Calculated properties

| formula | symmetry | functional | direct absorption edge (α = 1 μm⁻¹) [eV] | calculated onset energy in excess of the band gap E_g [eV] | direct absorption edge (α = 10 μm⁻¹) [eV] | absorption coefficient at 589 nm from direct transitions [per μm] | η_max of an ideal 0.5 μm thick solar cell (direct transitions only) [%] |
|---|---|---|---|---|---|---|---|
| rhombohedral Na₃Rh₃GeO₈ | R3̄m, no. 166 | r2SCAN shifted to the HSE06 gap | 3.49 | 0.31 | 3.82 | 0.00 | 1.4 |